Computed values

Task: estimate the r2SCAN result for ScZr2N3 [P-3m1].
Answer: Im ε$_{inter}$ at ħω = 0.5 eV 1.6, Im ε$_{inter}$ at ħω = 0.75 eV 54, Im ε$_{inter}$ at ħω = 1 eV 15, Im ε$_{inter}$ at ħω = 1.25 eV 6.4, Im ε$_{inter}$ at ħω = 1.5 eV 3.4 and Im ε$_{inter}$ at ħω = 2 eV 1.3

Q: What does r2SCAN give for Cr$_3$MoN [Pm$\bar{3}$m, #221]?
A: The Im ε$_{inter}$ at ħω = 0.5 eV is 119, the Im ε$_{inter}$ at ħω = 0.75 eV is 67, the Im ε$_{inter}$ at ħω = 1 eV is 66, the Im ε$_{inter}$ at ħω = 1.25 eV is 53, the Im ε$_{inter}$ at ħω = 1.5 eV is 42 and the Im ε$_{inter}$ at ħω = 2 eV is 28.

Q: What does r2SCAN give for AuCu$_4$Gd [F$\bar{4}$3m, #216]?
A: The Im ε$_{inter}$ at ħω = 3 eV is 12 and the Im ε$_{inter}$ at ħω = 5 eV is 7.5.

Task: estimate the r2SCAN result for AgInLaMg [F$\bar{4}$3m, #216].
Answer: Im ε$_{inter}$ at ħω = 0.5 eV 6.1, Im ε$_{inter}$ at ħω = 0.75 eV 13, Im ε$_{inter}$ at ħω = 1 eV 23, Im ε$_{inter}$ at ħω = 1.25 eV 26, Im ε$_{inter}$ at ħω = 1.5 eV 30 and Im ε$_{inter}$ at ħω = 2 eV 21

Q: What does r2SCAN give for Co$_2$GaTa [Fm$\bar{3}$m, #225]?
A: The Im ε$_{inter}$ at ħω = 0.5 eV is 9.6, the Im ε$_{inter}$ at ħω = 0.75 eV is 10, the Im ε$_{inter}$ at ħω = 1 eV is 11, the Im ε$_{inter}$ at ħω = 1.25 eV is 11, the Im ε$_{inter}$ at ħω = 1.5 eV is 9.8 and the Im ε$_{inter}$ at ħω = 2 eV is 11.

Task: estimate the r²SCAN+rVV10 result for SbSn$_2$ [I4/mmm, #139].
Answer: Im ε$_{inter}$ at ħω = 0.5 eV 52, Im ε$_{inter}$ at ħω = 0.75 eV 69, Im ε$_{inter}$ at ħω = 1 eV 90, Im ε$_{inter}$ at ħω = 1.25 eV 56, Im ε$_{inter}$ at ħω = 1.5 eV 38 and Im ε$_{inter}$ at ħω = 2 eV 41

Q: What does r2SCAN give for Au$_2$Cu$_3$Y [P6/mmm, #191]?
A: The Im ε$_{inter}$ at ħω = 0.5 eV is 63, the Im ε$_{inter}$ at ħω = 0.75 eV is 56, the Im ε$_{inter}$ at ħω = 1 eV is 31, the Im ε$_{inter}$ at ħω = 1.25 eV is 15, the Im ε$_{inter}$ at ħω = 1.5 eV is 10 and the Im ε$_{inter}$ at ħω = 2 eV is 9.0.

Task: estimate the r2SCAN result for Sr3Pd4Zn2 [C2/m].
Answer: Im ε$_{inter}$ at ħω = 3 eV 6.7 and Im ε$_{inter}$ at ħω = 5 eV 3.6